DFT results

Zn4SeS3 in R3m by r2SCAN+rVV10 -> total spin moment 0.00 μB per formula unit
intermetallic CrCo2 in Cm, #8 by r2SCAN meta-GGA (remark: doubtful; another spin order may be lower) -> total magnetic moment 1.65 μB per formula unit
Ca6GeO8 in Fm-3m, #225 by r2SCAN meta-GGA -> total magnetic moment 0.00 μB per formula unit
Mn2Fe3AlS8 (manganese iron aluminum sulfide) in R-3m, #166 by HSE06 hybrid DFT (remark: another spin order may be lower) -> magnetic moment per formula unit 5.00 μB
Föppl-structure dilithium peroxide by HSE06 hybrid DFT -> total magnetic moment 0.00 μB/formula unit
Lu4Ni3Si3I in P63/mmc by r2SCAN meta-GGA -> magnetic moment 0.00 μB/formula unit
BaPdSb2 (barium palladium antimonide) in Cmcm, #63 by r2SCAN meta-GGA -> total magnetic moment 0.00 μB/formula unit
YCuSi (yttrium copper silicide) in P6_3/mmc, #194 by r2SCAN meta-GGA -> magnetic moment 0.00 μB per formula unit
O'3-sodium nickelate by BLYP (remark: in its own antiferromagnetic order) -> total spin moment 0.00 μB/formula unit
PuNa4Sb3Te8 in R-3m, #166 by r2SCAN+rVV10 -> net magnetic moment 0.00 μB per formula unit
InAl3O6 in Pbcn by r2SCAN meta-GGA -> total magnetic moment 0.00 μB/formula unit
RbFeS2 (rubidium iron sulfide) in C2/c, #15 by HSE06 hybrid DFT -> total magnetic moment 0.00 μB per formula unit
Mg49Ge17Bi6Sb4 in F-43m, #216 by r2SCAN meta-GGA -> total magnetic moment 0.00 μB/formula unit
C2H4N4 in Cc, #9 by r2SCAN meta-GGA -> magnetic moment per formula unit 0.00 μB
3R-molybdenum(IV) sulfide in R3m, #160 by r2SCAN+D4 -> net moment per formula unit 0.00 μB
intermetallic FeNi in Pm-3m, #221 by DFT (PBEsol) -> net magnetic moment 3.53 μB/formula unit
Co8SnGe (cobalt tin germanide) in C2/m, #12 by BEEF-vdW (remark: another spin order may be lower) -> total spin moment 10.88 μB/formula unit
ThAsTe in P4/nmm, #129 by r2SCAN+rVV10 -> total magnetic moment per formula unit 0.00 μB
YHf2N3 (yttrium hafnium nitride) in P6_3mc, #186 by r2SCAN meta-GGA -> magnetic moment 0.00 μB per formula unit
ScGaHfO5 (scandium gallium hafnium oxide) in Cc, #9 by r2SCAN meta-GGA -> magnetic moment per formula unit 0.00 μB
NiVO4 (nickel vanadium oxide) in P2/c, #13 by WC (remark: another spin order may be lower) -> magnetic moment 1.01 μB per formula unit
VSnSe4 (vanadium tin selenide) in P-1, #2 by r2SCAN+rVV10 (remark: another spin order may be lower) -> net moment per formula unit 1.12 μB
intermetallic CsLi2Bi in Pmmn, #59 by r2SCAN meta-GGA -> net moment 0.00 μB/formula unit
Bi3TcO7 in P21 by r2SCAN meta-GGA -> net magnetic moment 2.00 μB/formula unit